CsEuMnO3 in Cmcm was studied in r²SCAN+U, where its quadrupole coupling size (Mn) equals 70.3 MHz and its highest NQR line (Mn) equals 19.6 MHz. CaNiSi in C2/m was studied in r²SCAN, where its plasma frequency equals 3.60 eV, its rms Fermi velocity equals 4.29 ×10⁵ m/s, its resistivity times mean free path equals 18.2 ×10⁻¹⁶ Ω m², its lowest plasma frequency equals 1.92 eV, its highest plasma frequency equals 4.22 eV and its resistivity times mean free path along best axis equals 13.2 ×10⁻¹⁶ Ω m².